We ran r²SCAN+SOC on Rb2TlInTe2 (space group No. 6) and found that its volume of the unit cell is 504.9 Å³, its number of atoms in the cell is 12 and its volume per atom is 42.08 Å³.

When Nd3IrSi2 (space group No. 62) is calculated with r2SCAN meta-GGA, the unit-cell volume (Z = 4) is 593.5 Å³.

We ran GGA-PBEsol on Pd2CoNiSb8 (space group No. 2) and found that its unit cell volume is 253.2 Å³, its number of formula units Z is 1 and its volume per atom is 21.10 Å³.

When InYPd5AsP (space group No. 99) is calculated with GGA-PBEsol, the unit cell volume (9 atoms) is 147.4 Å³.

We ran r2SCAN meta-GGA on ScZr4Mg (space group No. 65) and found that its conventional cell volume (12 atoms) is 280.7 Å³.

When HfTaC2 (space group No. 166) is calculated with HSE06 hybrid DFT, the unit-cell volume (hexagonal axes, 12 atoms) is 140.0 Å³.

We ran r²SCAN+rVV10 on C20H22B2N2O14 (space group No. 2) and found that its unit cell volume is 523.2 Å³, its number of formula units Z is 1 and its volume per atom is 8.720 Å³.

We ran r2SCAN meta-GGA on NaVF6 (space group No. 149) and found that its unit cell volume (8 atoms) is 109.8 Å³.

When BaNb2O6 (space group No. 12) is calculated with AM05, the conventional cell volume is 281.6 Å³ and the number of formula units Z is 2.

When CsSeO3F (space group No. 14) is calculated with r2SCAN meta-GGA, the cell volume (Z = 4) is 481.0 Å³.

When MgPdTe (space group No. 216) is calculated with r2SCAN meta-GGA, the unit cell volume is 257.4 Å³ and the number of formula units Z is 4.

We ran r2SCAN meta-GGA on SrRu4Ge6 (space group No. 121) and found that its unit-cell volume is 392.7 Å³ and its number of formula units Z is 2.